{"compound": "VSnPtS6", "space_group": "Cm", "method": "HSE06+D3(BJ)", "remark": "another spin order may be lower", "magnetic moment per formula unit [μB]": 1.00}
{"compound": "SrIr2Ge2", "space_group": "I4/mmm", "method": "r2SCAN+rVV10", "total magnetic moment [μB per formula unit]": 0.00}
{"compound": "Li3Rh4AgCd4Sn4", "space_group": "P-42m", "method": "r2SCAN+rVV10", "remark": "the magnetic order is undecided", "magnetic moment [μB per formula unit]": 0.00}
{"compound": "ScCrFe2C", "space_group": "P4/mmm", "method": "HSE03", "remark": "another spin order may be lower", "net magnetic moment per formula unit [μB]": 6.13}